DFT results

Q: What does r2SCAN + SOC give for monoclinic ordered SnTe0.2S0.8 (C2/m) (remark: The undoped crystal's own electrons and holes change the coefficient by 10 μV/K or more up to 10¹⁹ per cm³ at 300 K, up to 10¹⁹ at 600 K and up to 10²⁰ at 900 K, and the second set's often at heavier doping and lower temperature too. Those values hang on the gap, and on giving electrons and holes the same relaxation time. r2SCAN can close a real gap. HSE06 gives these bands no gap)?
A: The intrinsic conductivity per unit relaxation time (σ/τ) along the best-conducting principal axis at room temperature is 1.7 ×10¹⁸ per Ω m s, the intrinsic conductivity per unit relaxation time (σ/τ) along the best-conducting principal axis at T = 600 K is 5.3 ×10¹⁸ per Ω m s, the intrinsic conductivity per unit relaxation time (σ/τ) along the best-conducting principal axis at T = 900 K is 10 ×10¹⁸ per Ω m s, the σ_2/τ (undoped, 600 K) is 4.1 ×10¹⁸ per Ω m s and the σ_2/τ (undoped, 900 K) is 9.0 ×10¹⁸ per Ω m s.

Task: estimate the r2SCAN + SOC result for hexagonal CuAuAl2O4 (P-6m2) (remark: The undoped crystal's own electrons and holes change the coefficient by 10 μV/K or more up to 10¹⁸ per cm³ at 900 K, and the second set's often at heavier doping and lower temperature too. Those values hang on the gap, and on giving electrons and holes the same relaxation time. r2SCAN usually makes a gap too narrow. HSE06 gives these bands a gap of 2.11 eV).
Answer: undoped electrical conductivity over relaxation time at 900 K 0.0043 ×10¹⁸ per Ω m s

Task: estimate the r2SCAN + SOC result for orthorhombic Ba3SiO (Pnma) (remark: The undoped crystal's own electrons and holes change the coefficient by 10 μV/K or more up to 10¹⁹ per cm³ at 600 K and up to 10²⁰ at 900 K, and the second set's often at heavier doping and lower temperature too. Those values, of which some even have their sign reversed, hang on the gap, and on giving electrons and holes the same relaxation time. r2SCAN usually makes a gap too narrow. HSE06 gives these bands a gap of 0.60 eV).
Answer: undoped electrical conductivity over relaxation time at room temperature 0.00060 ×10¹⁸ per Ω m s, undoped electrical conductivity over relaxation time at 600 K 0.10 ×10¹⁸ per Ω m s and undoped electrical conductivity over relaxation time at 900 K 0.77 ×10¹⁸ per Ω m s

Task: estimate the HSE06 + SOC result for AlB2-type hafnium diboride (P6/mmm).
Answer: a-axis electrical conductivity per relaxation time σ/τ of the undoped material at room temperature 510 ×10¹⁸ per Ω m s, a-axis electrical conductivity per relaxation time σ/τ of the undoped material at 600 K 510 ×10¹⁸ per Ω m s, a-axis electrical conductivity per relaxation time σ/τ of the undoped material at 900 K 500 ×10¹⁸ per Ω m s, conductivity-to-relaxation-time ratio (undoped, c direction, 300 K) 470 ×10¹⁸ per Ω m s, conductivity-to-relaxation-time ratio (undoped, c direction, 600 K) 470 ×10¹⁸ per Ω m s and conductivity-to-relaxation-time ratio (undoped, c direction, 900 K) 470 ×10¹⁸ per Ω m s

Q: What does r2SCAN + SOC give for orthorhombic SrInAs (Pnma) (remark: The undoped crystal's own electrons and holes change the coefficient by 10 μV/K or more up to 10²⁰ per cm³ at 300 K, up to 10²⁰ at 600 K and up to 10²⁰ at 900 K, and the second set's often at heavier doping and lower temperature too. Those values, of which some even have their sign reversed, hang on the overlap, and on giving electrons and holes the same relaxation time. r2SCAN can close a real gap. HSE06 gives these bands no gap)?
A: The a-axis electrical conductivity per relaxation time σ/τ of the undoped material at room temperature is 20 ×10¹⁸ per Ω m s, the a-axis electrical conductivity per relaxation time σ/τ of the undoped material at 600 K is 22 ×10¹⁸ per Ω m s, the a-axis electrical conductivity per relaxation time σ/τ of the undoped material at 900 K is 25 ×10¹⁸ per Ω m s, the ratio of b-axis electrical conductivity to relaxation time at room temperature without doping is 58 ×10¹⁸ per Ω m s, the ratio of b-axis electrical conductivity to relaxation time at 600 K without doping is 65 ×10¹⁸ per Ω m s and the ratio of b-axis electrical conductivity to relaxation time at 900 K without doping is 76 ×10¹⁸ per Ω m s.

Task: estimate the HSE06 + SOC result for SrCa2BN3 (P4/mmm).
Answer: a-axis electrical conductivity per relaxation time σ/τ of the undoped material at 600 K 0.0012 ×10¹⁸ per Ω m s, a-axis electrical conductivity per relaxation time σ/τ of the undoped material at 900 K 0.036 ×10¹⁸ per Ω m s, conductivity-to-relaxation-time ratio (undoped, c direction, 600 K) 0.00089 ×10¹⁸ per Ω m s and conductivity-to-relaxation-time ratio (undoped, c direction, 900 K) 0.026 ×10¹⁸ per Ω m s

Task: estimate the r2SCAN + SOC result for tetragonal ordered Hg0.5Zn0.5S (I-42d) (remark: The undoped crystal's own electrons and holes change the coefficient by 10 μV/K or more up to 10¹⁸ per cm³ at 900 K, and the second set's often at heavier doping and lower temperature too. Those values hang on the gap, and on giving electrons and holes the same relaxation time. r2SCAN usually makes a gap too narrow. HSE06 gives these bands a gap of 1.62 eV).
Answer: a-axis electrical conductivity per relaxation time σ/τ of the undoped material at 600 K 0.00037 ×10¹⁸ per Ω m s, a-axis electrical conductivity per relaxation time σ/τ of the undoped material at 900 K 0.017 ×10¹⁸ per Ω m s, conductivity-to-relaxation-time ratio (undoped, c direction, 600 K) 0.00036 ×10¹⁸ per Ω m s and conductivity-to-relaxation-time ratio (undoped, c direction, 900 K) 0.016 ×10¹⁸ per Ω m s

Q: What does HSE06 + SOC give for trigonal CaCd2As2 (P-3m1)?
A: The a-axis electrical conductivity per relaxation time σ/τ of the undoped material at 600 K is 0.00062 ×10¹⁸ per Ω m s, the a-axis electrical conductivity per relaxation time σ/τ of the undoped material at 900 K is 0.021 ×10¹⁸ per Ω m s, the conductivity-to-relaxation-time ratio (undoped, c direction, 600 K) is 0.00036 ×10¹⁸ per Ω m s and the conductivity-to-relaxation-time ratio (undoped, c direction, 900 K) is 0.011 ×10¹⁸ per Ω m s.

Q: What does HSE06 + SOC give for monoclinic Bi3SbSe6 (P2_1/m)?
A: The intrinsic conductivity per unit relaxation time (σ/τ) along the best-conducting principal axis at T = 600 K is 0.0041 ×10¹⁸ per Ω m s, the intrinsic conductivity per unit relaxation time (σ/τ) along the best-conducting principal axis at T = 900 K is 0.10 ×10¹⁸ per Ω m s, the σ_2/τ (undoped, 600 K) is 0.0020 ×10¹⁸ per Ω m s, the σ_2/τ (undoped, 900 K) is 0.044 ×10¹⁸ per Ω m s, the smallest principal value of intrinsic σ/τ at 600 K is 0.00070 ×10¹⁸ per Ω m s and the smallest principal value of intrinsic σ/τ at 900 K is 0.016 ×10¹⁸ per Ω m s.

Task: estimate the r2SCAN + SOC result for monoclinic palladium pyrophosphate (C2/c) (remark: The undoped crystal's own electrons and holes change the coefficient by 10 μV/K or more up to 10¹⁹ per cm³ at 900 K, and the second set's often at heavier doping and lower temperature too. Those values, of which some even have their sign reversed, hang on the gap, and on giving electrons and holes the same relaxation time. r2SCAN usually makes a gap too narrow. HSE06 gives these bands a gap of 2.85 eV; The holes are so heavy that they may hop rather than move in bands, which the calculation assumes).
Answer: intrinsic conductivity per unit relaxation time (σ/τ) along the best-conducting principal axis at T = 600 K 0.00044 ×10¹⁸ per Ω m s, intrinsic conductivity per unit relaxation time (σ/τ) along the best-conducting principal axis at T = 900 K 0.025 ×10¹⁸ per Ω m s, σ_2/τ (undoped, 600 K) 0.00022 ×10¹⁸ per Ω m s, σ_2/τ (undoped, 900 K) 0.012 ×10¹⁸ per Ω m s, smallest principal value of intrinsic σ/τ at 600 K 0.00015 ×10¹⁸ per Ω m s and smallest principal value of intrinsic σ/τ at 900 K 0.0076 ×10¹⁸ per Ω m s

Task: estimate the r2SCAN + SOC result for orthorhombic CuMg14AlO16 (Pmmm) (remark: The undoped crystal's own electrons and holes change the coefficient by 10 μV/K or more up to 10¹⁸ per cm³ at 900 K, and the second set's often at heavier doping and lower temperature too. Those values hang on the gap, and on giving electrons and holes the same relaxation time. r2SCAN usually makes a gap too narrow. HSE06 gives these bands a gap of 2.64 eV).
Answer: undoped electrical conductivity over relaxation time at 900 K 0.0053 ×10¹⁸ per Ω m s

Q: What does HSE06 + SOC give for orthorhombic Ca2InN (Cmcm)?
A: The conductivity-to-relaxation-time ratio (undoped, c direction, 300 K) is 130 ×10¹⁸ per Ω m s, the conductivity-to-relaxation-time ratio (undoped, c direction, 600 K) is 130 ×10¹⁸ per Ω m s and the conductivity-to-relaxation-time ratio (undoped, c direction, 900 K) is 130 ×10¹⁸ per Ω m s.

Q: What does HSE06 + SOC give for Re4Si7 (Cm)?
A: The smallest principal value of intrinsic σ/τ at room temperature is 0.0073 ×10¹⁸ per Ω m s, the smallest principal value of intrinsic σ/τ at 600 K is 0.30 ×10¹⁸ per Ω m s and the smallest principal value of intrinsic σ/τ at 900 K is 1.4 ×10¹⁸ per Ω m s.

Q: What does HSE06 + SOC give for trigonal GaSiTe3 (P-31m)?
A: The undoped electrical conductivity over relaxation time at room temperature is 0.00068 ×10¹⁸ per Ω m s, the undoped electrical conductivity over relaxation time at 600 K is 0.10 ×10¹⁸ per Ω m s and the undoped electrical conductivity over relaxation time at 900 K is 0.79 ×10¹⁸ per Ω m s.

Task: estimate the r2SCAN + SOC result for tetragonal Ba4As2S (I-42d).
Answer: a-axis electrical conductivity per relaxation time σ/τ of the undoped material at 900 K 0.0014 ×10¹⁸ per Ω m s and conductivity-to-relaxation-time ratio (undoped, c direction, 900 K) 0.0016 ×10¹⁸ per Ω m s

Q: What does r2SCAN + SOC give for GaAl2As3 (Cc)?
A: The intrinsic conductivity per unit relaxation time (σ/τ) along the best-conducting principal axis at T = 900 K is 0.00028 ×10¹⁸ per Ω m s, the σ_2/τ (undoped, 900 K) is 0.00026 ×10¹⁸ per Ω m s and the smallest principal value of intrinsic σ/τ at 900 K is 0.00026 ×10¹⁸ per Ω m s.